Simulation summary

Formula, Symmetry, Functional, "Theoretical smallest direct band-gap energy E_g,dir [eV]", Theoretical electronic band gap E_g with SOC included [eV]
AlNpO₃, "R-3c, #167", r2SCAN+U, 2.33, 1.91